compound	symmetry	theory	principal EFG component V_zz at the Tl site [×10²¹ V/m²]	quadrupole asymmetry parameter for thallium	principal EFG component V_zz at the Br site [×10²¹ V/m²]	quadrupole asymmetry parameter for bromine	absolute value of the nuclear quadrupole coupling constant of bromine [MHz]	position of the highest-frequency peak in the bromine NQR spectrum [MHz]
orthorhombic TlOBr	No. 59	r²SCAN+rVV10	-11.8	0.63	-29.1	0.00	217	108